cubic Ti₂MoAl [No. 225] | r2SCAN meta-GGA | shear elastic modulus 52.8 GPa | E 143 GPa | transverse contraction ratio 0.35 | density 5.72 g/cm^3 | bulk modulus of elasticity 158 GPa | Ranganathan–Ostoja-Starzewski anisotropy index 0.03
triclinic C₈H₁₁NO₇ [No. 2] | r2SCAN+rVV10 | shear elastic modulus 12.1 GPa | E 31.3 GPa | transverse contraction ratio 0.29 | density 1.75 g/cm^3 | bulk modulus of elasticity 19.5 GPa | Ranganathan–Ostoja-Starzewski anisotropy index 7.2
orthorhombic perovskite SrUO₃ | r2SCAN+U | shear elastic modulus 48.5 GPa | E 129 GPa | transverse contraction ratio 0.33 | density 7.69 g/cm^3 | bulk modulus of elasticity 124 GPa | Ranganathan–Ostoja-Starzewski anisotropy index 0.19 [measured: density 7.78 g/cm³ (perovskite, from unit-cell volume)]
orthorhombic MgIrZn [No. 74] | r2SCAN meta-GGA | shear elastic modulus 60.7 GPa | E 159 GPa | transverse contraction ratio 0.31 | density 9.96 g/cm^3 | bulk modulus of elasticity 138 GPa
orthorhombic AgSn₂Te₃ [No. 71] | r2SCAN+rVV10 | shear elastic modulus 22.1 GPa | E 58.5 GPa | transverse contraction ratio 0.32 | density 7.04 g/cm^3 | bulk modulus of elasticity 54.3 GPa | Ranganathan–Ostoja-Starzewski anisotropy index 0.97
hexagonal NbMnSi [No. 189] | r2SCAN meta-GGA | shear elastic modulus 109 GPa | E 267 GPa
orthorhombic NdGeSi [No. 74] | r2SCAN meta-GGA | shear elastic modulus 24.3 GPa | E 65.9 GPa | transverse contraction ratio 0.36 | density 6.21 g/cm^3 | bulk modulus of elasticity 77.2 GPa | Ranganathan–Ostoja-Starzewski anisotropy index 1.6
HfZnAl2 [P4/mmm] | r2SCAN+rVV10 | shear elastic modulus 89 GPa | E 213 GPa
Rh4CuZnGa2 [P4/mmm] | r2SCAN meta-GGA | shear elastic modulus 90.5 GPa | E 238 GPa | transverse contraction ratio 0.31 | density 10.7 g/cm^3 | bulk modulus of elasticity 212 GPa | Ranganathan–Ostoja-Starzewski anisotropy index 0.44
LiFe2SbO6 [Cmc21] | r2SCAN+U | shear elastic modulus 77 GPa | E 199 GPa
tetragonal WPtCu [No. 129] | r2SCAN meta-GGA | shear elastic modulus 96.5 GPa | E 256 GPa | transverse contraction ratio 0.32 | density 17.3 g/cm^3 | bulk modulus of elasticity 239 GPa | Ranganathan–Ostoja-Starzewski anisotropy index 0.71
tetragonal Ba₂PtSe [No. 123] | r2SCAN+rVV10 | shear elastic modulus 21.7 GPa | E 55.4 GPa | transverse contraction ratio 0.27 | density 6.68 g/cm^3 | bulk modulus of elasticity 41.0 GPa | Ranganathan–Ostoja-Starzewski anisotropy index 1.4
Sr2Mg(BO3)2 [C2/m] | r2SCAN meta-GGA | shear elastic modulus 55.5 GPa | E 142 GPa | transverse contraction ratio 0.28 | density 4.23 g/cm^3 | bulk modulus of elasticity 102 GPa | Ranganathan–Ostoja-Starzewski anisotropy index 2.2
AgZn3 [P63/mmc] | r2SCAN meta-GGA | shear elastic modulus 43 GPa | E 113 GPa
SrRu2Si2 [Fddd] | r2SCAN meta-GGA | shear elastic modulus 48.3 GPa | E 128 GPa | transverse contraction ratio 0.32 | density 5.95 g/cm^3 | bulk modulus of elasticity 112 GPa | Ranganathan–Ostoja-Starzewski anisotropy index 1.3
Mg5Zr7 [Cm] | r2SCAN meta-GGA | shear elastic modulus 30.7 GPa | E 79.7 GPa | transverse contraction ratio 0.30 | density 4.60 g/cm^3 | bulk modulus of elasticity 66.2 GPa | Ranganathan–Ostoja-Starzewski anisotropy index 1.3
tetragonal Mo₅As₄ [No. 87] | r2SCAN meta-GGA | shear elastic modulus 91 GPa | E 230 GPa